formula	space group	method	result
Li4Ru	I4/mmm	DFT (r2SCAN)	unit cell volume (10 atoms) 140.5 Å³
TaWSe4	Pmmn	PBE+D3(BJ)	unit cell volume (Z = 2) 246.0 Å³
germanium disulfide	Pa-3	r²SCAN+rVV10	cell volume V 212.2 Å³; number of formula units Z 4
ordered Ge0.5Si2.5N4	Pm	CHGNet 0.3.0 (machine-learned potential)	unit cell volume (14 atoms) 153.9 Å³
La4C7	P21/c	DFT (r2SCAN)	volume of the unit cell (22 atoms) 387.9 Å³; volume per atom 17.63 Å³
La2BiTe	Cmme	DFT-PBEsol	cell volume (32 atoms) 1087 Å³
Cu4CdHgSi2O8	Pm	SG4	unit cell volume 188.8 Å³; number of formula units Z 1; volume per atom 11.80 Å³
CsGaF4	P4/mmm	DFT (r2SCAN)	conventional cell volume (6 atoms) 97.55 Å³
Hg3B2O6	R-3c	PBE+D3(BJ)	unit cell volume (hexagonal axes) 936.2 Å³; number of formula units Z 6
MgAg2SnS4	I-4	PET-OMAD-S (machine-learned potential)	volume of the unit cell (Z = 2) 371.4 Å³
Ir3RhIn4	I4/mmm	DFT-PBEsol	cell volume V 263.6 Å³; number of atoms in the cell 16
ZrSeS	P-3m1	rev-vdW-DF2	volume of the conventional unit cell 284.8 Å³; number of formula units Z 4